Q: What does DFT (r2SCAN) give for FrLiCm₂O₄ (Cmcm)?
A: The effective mass of holes in the a direction is 2.6 m_0, the b-axis hole mass mh,b is 3.1 m_0 and the hole effective mass along the c axis is 28 m_0.

Task: estimate the DFT (r2SCAN) result for Sc₂Sn₃Bi intermetallic (I4₁/amd).
Answer: modulus of the bismuth nuclear quadrupole coupling e²Qq/h 373 MHz and max. NQR freq. (Bi) 62.2 MHz

Task: estimate the DFT (r2SCAN) result for hcp cobalt (for T = 300 K).
Answer: cubic force at classical thermal amplitudes (% of harmonic) 17, four-phonon scattering as a percentage of all scattering of heat-carrying phonons 29 and tunnelling contribution as a percentage of thermal conductivity 0.00

Q: What does DFT (PBEsol) give for Li₃PSe₃Te (Cm)?
A: The lowest optical phonon frequency at Γ (imaginary shown as negative) is 35.91 cm-1, the one-third of the trace of the high-frequency dielectric tensor is 6.276 and the mean long-wavelength refractive index is 2.505.